First-principles data

According to r2SCAN+U, Na₆NiO₄ (space group Cc, No. 9) has a calculated least direct gap of 1.65 eV.

At the HSE06+D3 level, Sr₃La(CN₂)₂F₅ (space group Cm, No. 8) shows a calculated least direct gap of 5.72 eV, a density of 4.55 g/cm³ and an energy above competing phases of 1 meV/atom.

According to hybrid DFT (HSE06), NiTi₂O₂(PO₄)₂ (space group P2₁/c, No. 14) has a calculated least direct gap of 4.66 eV.

According to hybrid DFT (HSE06), CsAsCl₄ (space group P2₁, No. 4) has a calculated least direct gap of 3.74 eV and a calculated band gap with spin-orbit coupling of 3.71 eV.

At the DFT (r2SCAN) level, KAcPdO₃ (space group C2/m, No. 12) shows a calculated least direct gap of 1.08 eV and a calculated band gap with spin-orbit coupling of 0.55 eV.

At the hybrid DFT (HSE06) level, K₃NpS₄ (space group P2/c, No. 13) shows a calculated least direct gap of 1.20 eV.

According to hybrid DFT (HSE06), Zr₂Pd₂InSb (space group I4̄2d, No. 122) has a calculated least direct gap of 0.65 eV, a calculated band gap with spin-orbit coupling of 0.63 eV and a calculated least direct gap with spin-orbit coupling of 0.63 eV.

At the hybrid DFT (HSE06) level, LaTaN₃ (space group P2₁/c, No. 14) shows a calculated least direct gap of 1.54 eV.